DFT results

Formula & Symmetry & Case & Theory & Remark & Result \\
\hline
Al₁.₇₅V₀.₂₅O₃ & #167 & random solid solution & HSE06 & - & theoretical Eg 3.40 eV \\
LaUMoO₆ & #163 & - & r2SCAN+U & - & hole effective mass mh* in the (001) plane 8.1 mₑ; mh* (∥ c) 12 mₑ \\
amorphous Si73H16B11 at 2.262 g/cm³ & - & - & r2SCAN with HSE06's shift & a learned potential made the glass; this method failed a lab check: refractive index & refractive index at a wavelength of 633 nm 3.815 \\
monoclinic Ta₂Te₃(20-1) deposited on cubic YPt₃(110) & - & - & r2SCAN+rVV10 & - & work of separation W_sep 1.67 J/m^2; shortest nearest-neighbor distance across the interface 2.44 Å; junction contact potential -0.07 eV \\
Ba2Au4SnBi3 & P-4m2 & - & r2SCAN+rVV10 & - & imaginary dielectric function ε2 (interband only) at 0.5 eV 67; imaginary dielectric function ε2 (interband only) at 0.75 eV 28; imaginary dielectric function ε2 (interband only) at 1 eV 20; imaginary dielectric function ε2 (interband only) at 1.25 eV 19; imaginary dielectric function ε2 (interband only) at 1.5 eV 19; imaginary dielectric function ε2 (interband only) at 2 eV 18 \\
LaRhCuSn2 & P4/nmm & - & r2SCAN & - & principal EFG component Vzz at the Cu site -1.03 ×10²¹ V/m²; EFG asymmetry parameter η at the Cu site 0.00; Cu quadrupolar coupling magnitude 5.48 MHz; max. NQR freq. (Cu) 2.74 MHz \\
C₁₂H₁₂Cl₆Cu₂Zr & #11 & - & r2SCAN+rVV10 & - & energy offset between the first and second valence bands 0.00 eV \\
Cu₃P₁₁ & #8 & - & r2SCAN & - & index of refraction (polarization at polar angle 66° from z, azimuth 180° from x) 3.482; index of refraction for b-polarized light 3.548; index of refraction (polarization at polar angle 24° from z, azimuth 0° from x) 3.569 \\
TaPt₃Zn₂ & #123 & - & r2SCAN & metallic, and in good metals electrons carry most of the heat & bulk modulus divided by modulus of rigidity 2.48; compressional wave velocity 4.41 km s⁻¹; shear wave velocity 2.26 km s⁻¹; average acoustic velocity 2.53 km s⁻¹; Debye temperature 307 K; minimum lattice thermal conductivity κ_min 0.82 W/m·K \\
Cu2ZnGeTe2S2 & C2 & holes & HSE06 with spin–orbit coupling & - & highest power factor normalised by the relaxation time at 300 K with a Seebeck coefficient of magnitude no less than 100 microvolts per K 8.4 ×10¹⁰ W/(m K² s) \\
MgRuAl₄ & #51 & - & r2SCAN & - & heat of formation -0.35 eV per atom \\
MgFeGa4O8 & Cm & - & r2SCAN+U & - & volume 10.4 A^3/atom \\
amorphous Si₀.₇₆La₀.₂₄O₁.₈₈ & - & - & r2SCAN+rVV10 & a learned potential made the glass; this method failed its lab check; its conductivities tend to be low & κAF at 300 K 0.685 W/m·K; α(300 K) 0.374 mm²/s \\
PrNiGe₂ & #63 & - & r2SCAN & - & real part of the dielectric constant at a wavelength of 633 nm 2.3; imaginary dielectric function ε2(633 nm) 17 \\
ZrFe4Cu & F-43m & - & r2SCAN & - & heat of formation 0.01 eV per atom \\
K₂Sc₂PuS₆ & #12 & - & r2SCAN+rVV10 & - & mean Bader effective charge QB of K 0.82 e; mean Bader effective charge QB of Sc 1.88 e; mean Bader effective charge QB of Pu 1.97 e; mean Bader effective charge QB of S -1.23 e \\
wurtzite GaN & P63mc & In on Ga's site next to a vacancy of N & HSE06 & at or just beyond a band edge in HSE06 & (0/−) thermodynamic transition level above the valence band edge 3.26 eV; (0/−) thermodynamic transition level below the conduction band edge -0.06 eV \\
AlRhCl₆ & #5 & - & r2SCAN+rVV10 & - & hole DOS effective mass 4.3 mₑ; valence-band effective DOS at 300 K 2.2e+20 cm⁻³; energy offset between the first and second valence bands 0.13 eV \\
YSc3Zr2N6 & C2/m & - & r2SCAN & - & lightness (L*) 34; CIE a* 40; yellowness (b*) -26; CIELAB chroma 48 \\
HfTi₃Zn₂ & #123 & - & r2SCAN & - & principal EFG component Vzz at the Hf site -8.63 ×10²¹ V/m²; EFG asymmetry parameter η at the Hf site 0.00; Hf quadrupolar coupling magnitude 703 MHz; max. NQR freq. (Hf) 151 MHz; principal EFG component Vzz at the Zn site -2.28 ×10²¹ V/m²; EFG asymmetry parameter η at the Zn site 0.00 \\
BaSr & #194 & - & HSE06 & doubtful & ⟨vF⟩ 2.597 10⁵ m/s \\
SrPd2Sb2 & P4/nmm & - & r2SCAN & - & calculated density 7.70 g/cc \\
Tl₂SnO₃ & #62 & electron transport & r2SCAN with spin–orbit coupling & - & Seebeck coefficient (1e+18 cm⁻³ doping, 300 K) -358 μV/K; Seebeck coefficient (1e+19 cm⁻³ doping, 300 K) -176 μV/K; Seebeck coefficient (1e+20 cm⁻³ doping, 300 K) -107 μV/K; Seebeck coefficient (1e+21 cm⁻³ doping, 300 K) -40 μV/K \\
KBa2ReN4 & P21 & - & r2SCAN shifted to the HSE06 gap & - & lowest photon energy with direct absorption coefficient α_dir ≥ 1 μm⁻¹ 3.79 eV; theoretical offset of the absorption onset above the band gap 0.14 eV; lowest photon energy with direct absorption coefficient α_dir ≥ 10 μm⁻¹ 3.98 eV; α at 589 nm (direct transitions only) 0.00 per μm; ideal solar conversion efficiency of a 0.5 micron thick PV cell without phonon-assisted absorption 0.4 % \\